First-principles data

Compound & Symmetry & Theory & Result & experimental value \\
\hline
YSi$_4$B$_{18}$C & C2/m & r2SCAN shifted to the HSE06 gap & static index of refraction (electronic only) 3.02; optical permittivity ε$_{opt}$ 9.14; 589 nm refractive index 3.31; birefringence in the long-wavelength limit 0.102; birefringence (λ = 589 nm) 0.145; optical absorption edge at 1 μm⁻¹ (direct transitions only) 2.51 eV & - \\
SnBa$_6$Ge$_2$ & Immm & r2SCAN shifted to the HSE06 gap & static index of refraction (electronic only) 4.17; optical permittivity ε$_{opt}$ 17.4; 589 nm refractive index 3.45; birefringence in the long-wavelength limit 0.042; birefringence (λ = 589 nm) 0.575; optical absorption edge at 1 μm⁻¹ (direct transitions only) 0.72 eV & - \\
Mg$_2$Na$_2$AsP & P4mm & r2SCAN shifted to the HSE06 gap & static index of refraction (electronic only) 2.60; optical permittivity ε$_{opt}$ 6.75; 589 nm refractive index 2.99; birefringence in the long-wavelength limit 0.061; birefringence (λ = 589 nm) 0.200; optical absorption edge at 1 μm⁻¹ (direct transitions only) 2.10 eV & - \\
ZnCu$_2$CaBa$_2$O$_6$ & P4/mmm & r2SCAN shifted to the HSE06 gap & static index of refraction (electronic only) 2.27; optical permittivity ε$_{opt}$ 5.14; 589 nm refractive index 2.66; birefringence in the long-wavelength limit 0.373; birefringence (λ = 589 nm) 0.827; optical absorption edge at 1 μm⁻¹ (direct transitions only) 2.59 eV & - \\
Fr2TlYBr6 & Fm-3m & r2SCAN+rVV10 shifted to the HSE06 gap & static index of refraction (electronic only) 1.83; optical permittivity ε$_{opt}$ 3.35; 589 nm refractive index 1.88; Abbe value 24; optical absorption edge at 1 μm⁻¹ (direct transitions only) 4.59 eV; computed absorption threshold measured from the band-gap energy 0.17 eV & - \\
Zn$_2$O$_2$F$_4$ & Cm & r2SCAN+rVV10 shifted to the HSE06 gap & static index of refraction (electronic only) 1.48; optical permittivity ε$_{opt}$ 2.18; 589 nm refractive index 1.49; birefringence in the long-wavelength limit 0.068; birefringence (λ = 589 nm) 0.070; Abbe value 65 & - \\
Ti$_3$Zn$_2$O$_8$ & R$\bar{3}$m & r2SCAN shifted to the HSE06 gap & static index of refraction (electronic only) 2.22; optical permittivity ε$_{opt}$ 4.92; 589 nm refractive index 2.30; birefringence in the long-wavelength limit 0.238; birefringence (λ = 589 nm) 0.268; Abbe value 19 & - \\
CuRbTeBr$_6$ & C2 & r2SCAN+rVV10 shifted to the HSE06 gap & static index of refraction (electronic only) 2.23; optical permittivity ε$_{opt}$ 4.98; 589 nm refractive index 2.60; birefringence in the long-wavelength limit 0.157; birefringence (λ = 589 nm) 0.450; optical absorption edge at 1 μm⁻¹ (direct transitions only) 2.38 eV & - \\
OsMg$_2$BaH$_8$ & P4$_2$/mmc & r2SCAN shifted to the HSE06 gap & static index of refraction (electronic only) 2.04; optical permittivity ε$_{opt}$ 4.16; 589 nm refractive index 2.09; birefringence in the long-wavelength limit 0.047; birefringence (λ = 589 nm) 0.058; Abbe value 26 & - \\
SnCr$_3$Na$_3$S$_8$ & R$\bar{3}$m & r2SCAN shifted to the HSE06 gap & static index of refraction (electronic only) 2.59; optical permittivity ε$_{opt}$ 6.71; 589 nm refractive index 2.93; birefringence in the long-wavelength limit 0.315; birefringence (λ = 589 nm) 0.552; optical absorption edge at 1 μm⁻¹ (direct transitions only) 2.16 eV & - \\
orthorhombic FeSi$_2$ & - & r2SCAN shifted to the HSE06 gap & static index of refraction (electronic only) 4.20; optical permittivity ε$_{opt}$ 17.6; 589 nm refractive index 5.97; birefringence in the long-wavelength limit 0.096; birefringence (λ = 589 nm) 0.310; optical absorption edge at 1 μm⁻¹ (direct transitions only) 1.88 eV & refractive index = 3.991, electronic permittivity = 23 (β) \\
Mn$_4$Te$_3$Se & P$\bar{6}$m2 & r2SCAN shifted to the HSE06 gap & static index of refraction (electronic only) 3.26; optical permittivity ε$_{opt}$ 10.6; 589 nm refractive index 4.16; birefringence in the long-wavelength limit 0.017; birefringence (λ = 589 nm) 0.170; optical absorption edge at 1 μm⁻¹ (direct transitions only) 1.93 eV & - \\
NpCs$_2$O$_2$Cl$_4$ & I4/mmm & r2SCAN+rVV10 shifted to the HSE06 gap & static index of refraction (electronic only) 1.68; optical permittivity ε$_{opt}$ 2.81; 589 nm refractive index 1.70; birefringence in the long-wavelength limit 0.003; birefringence (λ = 589 nm) 0.015; Abbe value 39 & - \\
AmSi$_2$O$_2$N$_2$ & P1 & r2SCAN shifted to the HSE06 gap & static index of refraction (electronic only) 2.14; optical permittivity ε$_{opt}$ 4.58; 589 nm refractive index 2.49; birefringence in the long-wavelength limit 0.332; birefringence (λ = 589 nm) 0.871; optical absorption edge at 1 μm⁻¹ (direct transitions only) 1.56 eV & - \\
Ta$_2$ThO$_7$ & C2/m & r2SCAN shifted to the HSE06 gap & static index of refraction (electronic only) 2.14; optical permittivity ε$_{opt}$ 4.60; 589 nm refractive index 2.19; birefringence in the long-wavelength limit 0.097; birefringence (λ = 589 nm) 0.112; Abbe value 35 & - \\
ThCeSr$_2$N$_4$ & P2/m & r2SCAN shifted to the HSE06 gap & static index of refraction (electronic only) 2.65; optical permittivity ε$_{opt}$ 7.03; 589 nm refractive index 3.21; birefringence in the long-wavelength limit 0.214; birefringence (λ = 589 nm) 0.491; optical absorption edge at 1 μm⁻¹ (direct transitions only) 1.97 eV & - \\
IrMgPr$_2$O$_6$ & P2$_1$/c & r2SCAN shifted to the HSE06 gap & static index of refraction (electronic only) 2.50; optical permittivity ε$_{opt}$ 6.24; 589 nm refractive index 0.77; birefringence in the long-wavelength limit 0.231; birefringence (λ = 589 nm) 0.775; optical absorption edge at 1 μm⁻¹ (direct transitions only) 1.42 eV & - \\
Pr(ClO3)3·2H2O & P212121 & r2SCAN+rVV10 shifted to the HSE06 gap & static index of refraction (electronic only) 1.68; optical permittivity ε$_{opt}$ 2.83; 589 nm refractive index 1.70; birefringence in the long-wavelength limit 0.094; birefringence (λ = 589 nm) 0.099; Abbe value 54 & - \\
IrTiYO$_6$ & C2/c & r2SCAN shifted to the HSE06 gap & static index of refraction (electronic only) 2.59; optical permittivity ε$_{opt}$ 6.73; birefringence in the long-wavelength limit 0.530; birefringence (λ = 589 nm) 2.776; optical absorption edge at 1 μm⁻¹ (direct transitions only) 1.71 eV & - \\
B1 ZnO & - & r2SCAN shifted to the HSE06 gap & static index of refraction (electronic only) 2.08; optical permittivity ε$_{opt}$ 4.31; 589 nm refractive index 2.13; Abbe value 28; optical absorption edge at 1 μm⁻¹ (direct transitions only) 3.96 eV; computed absorption threshold measured from the band-gap energy 1.22 eV & ZnO (wurtzite, P63mc): electronic permittivity = 3.75; ZnO (zincite, P63mc): refractive index = 2.013 (at 589 nm) \\
Bi$_2$Rb$_2$CsBr$_9$ & P$\bar{3}$m1 & r2SCAN+rVV10 shifted to the HSE06 gap & static index of refraction (electronic only) 2.06; optical permittivity ε$_{opt}$ 4.25; 589 nm refractive index 2.19; birefringence in the long-wavelength limit 0.013; birefringence (λ = 589 nm) 0.021; Abbe value 9.8 & - \\
CsSb$_2$O$_8$P & C2/m & r2SCAN shifted to the HSE06 gap & static index of refraction (electronic only) 1.68; optical permittivity ε$_{opt}$ 2.82; 589 nm refractive index 1.70; birefringence in the long-wavelength limit 0.031; birefringence (λ = 589 nm) 0.034; Abbe value 48 & - \\
TiCsF$_4$ & P4/nmm & r2SCAN+U shifted to the HSE06 gap & static index of refraction (electronic only) 1.53; optical permittivity ε$_{opt}$ 2.34; 589 nm refractive index 1.54; birefringence in the long-wavelength limit 0.047; birefringence (λ = 589 nm) 0.049; Abbe value 66 & - \\
NbOF$_3$ & Cmcm & r2SCAN+rVV10 shifted to the HSE06 gap & static index of refraction (electronic only) 1.85; optical permittivity ε$_{opt}$ 3.43; 589 nm refractive index 1.90; birefringence in the long-wavelength limit 0.139; birefringence (λ = 589 nm) 0.178; Abbe value 25 & - \\
Na$_2$RbSbCl$_6$ & R3 & r2SCAN+rVV10 shifted to the HSE06 gap & static index of refraction (electronic only) 1.81; optical permittivity ε$_{opt}$ 3.28; 589 nm refractive index 1.87; birefringence in the long-wavelength limit 0.019; birefringence (λ = 589 nm) 0.025; Abbe value 19 & - \\
RbMg4Sb2As & P4/mmm & r2SCAN+rVV10 shifted to the HSE06 gap & static index of refraction (electronic only) 2.84; optical permittivity ε$_{opt}$ 8.04; 589 nm refractive index 3.24; birefringence in the long-wavelength limit 0.058; birefringence (λ = 589 nm) 0.053; optical absorption edge at 1 μm⁻¹ (direct transitions only) 1.47 eV & - \\
SrCo3(CO3)4 & R3 & r2SCAN+U shifted to the HSE06 gap & static index of refraction (electronic only) 1.74; optical permittivity ε$_{opt}$ 3.04; 589 nm refractive index 1.76; birefringence in the long-wavelength limit 0.189; birefringence (λ = 589 nm) 0.201; Abbe value 48 & - \\
Bi$_3$LaO$_4$I$_4$ & Amm2 & r2SCAN shifted to the HSE06 gap with spin–orbit coupling & static index of refraction (electronic only) 2.60; optical permittivity ε$_{opt}$ 6.78; 589 nm refractive index 2.96; birefringence in the long-wavelength limit 0.233; birefringence (λ = 589 nm) 0.382; optical absorption edge at 1 μm⁻¹ (direct transitions only) 2.10 eV & - \\
NpAgLiO$_5$ & C2/c & r2SCAN shifted to the HSE06 gap & static index of refraction (electronic only) 2.57; optical permittivity ε$_{opt}$ 6.63; 589 nm refractive index 1.73; birefringence in the long-wavelength limit 0.639; birefringence (λ = 589 nm) 0.901; optical absorption edge at 1 μm⁻¹ (direct transitions only) 1.49 eV & - \\
C$_{12}$H$_{12}$O$_3$SeW & P$\bar{1}$ & r2SCAN+rVV10 shifted to the HSE06 gap & static index of refraction (electronic only) 1.96; optical permittivity ε$_{opt}$ 3.85; 589 nm refractive index 2.05; birefringence in the long-wavelength limit 0.152; birefringence (λ = 589 nm) 0.191; Abbe value 11 & - \\
C$_{10}$H$_4$F$_2$ & P2$_1$/c & r2SCAN+rVV10 shifted to the HSE06 gap & static index of refraction (electronic only) 1.91; optical permittivity ε$_{opt}$ 3.64; 589 nm refractive index 2.01; birefringence in the long-wavelength limit 0.529; birefringence (λ = 589 nm) 0.633; Abbe value 10 & - \\
Fe$_5$Mn$_3$O$_{12}$ & P1 & r2SCAN+U shifted to the HSE06 gap & static index of refraction (electronic only) 2.33; optical permittivity ε$_{opt}$ 5.45; 589 nm refractive index 2.57; birefringence in the long-wavelength limit 0.092; birefringence (λ = 589 nm) 0.176; optical absorption edge at 1 μm⁻¹ (direct transitions only) 2.24 eV & - \\